{"formula": "orthorhombic InHgCsF6", "sg": "#74", "xc": "r2SCAN", "hull distance [meV per atom]": 27, "E_coh [eV atom⁻¹]": 3.45, "D_calc [g/cm^3]": 5.36, "E_form (SOC) [eV atom⁻¹]": -2.465}
{"formula": "orthorhombic VOBr", "sg": "#59", "xc": "r2SCAN+U+rVV10", "hull distance [meV per atom]": 0.0, "D_calc [g/cm^3]": 4.51, "experimental value": "density = 4.53 g/cm³ (X-ray density)"}
{"formula": "trigonal Dy2GeI2", "sg": "#164", "xc": "r2SCAN+rVV10", "remark": "4f levels left out", "hull distance [meV per atom]": 0.0, "D_calc [g/cm^3]": 6.71, "E_form (SOC) [eV atom⁻¹]": -1.423}
{"formula": "triclinic CuY2Ge4O12", "sg": "#2", "xc": "r2SCAN", "hull distance [meV per atom]": 25, "E_coh [eV atom⁻¹]": 5.53, "D_calc [g/cm^3]": 4.79}
{"formula": "monoclinic Cs4B2O5", "sg": "#8", "xc": "r2SCAN", "hull distance [meV per atom]": 23, "E_coh [eV atom⁻¹]": 4.83, "D_calc [g/cm^3]": 4.35}
{"formula": "rhombohedral PtY7Br12", "sg": "#148", "xc": "r2SCAN+rVV10", "hull distance [meV per atom]": 14, "E_coh [eV atom⁻¹]": 4.61, "D_calc [g/cm^3]": 4.83, "E_form (SOC) [eV atom⁻¹]": -1.888}
{"formula": "BaCuAmO2(BO3)", "sg": "P4bm", "xc": "r2SCAN", "hull distance [meV per atom]": 35, "E_coh [eV atom⁻¹]": 5.76, "D_calc [g/cm^3]": 7.84, "E_form (SOC) [eV atom⁻¹]": -2.597}
{"formula": "triclinic Ti2ZrCaO7", "sg": "#2", "xc": "r2SCAN", "hull distance [meV per atom]": 0.0, "E_coh [eV atom⁻¹]": 6.87, "D_calc [g/cm^3]": 4.44}